r2SCAN gives Ta3W2 (I4/mmm) an absorption cross section per unit volume of a small sphere in water from 400 to 700 nm of 13 μm²/μm³ and an absorption cross section per unit volume of a small sphere in water from 700 to 1350 nm of 5.9 μm²/μm³.